[PET-MAD corrected by r2SCAN] Zn3Be4Cu7 (P4/mmm, tetragonal): melting enthalpy normalized to the cold crystal's volume = 1.56 kJ/cm³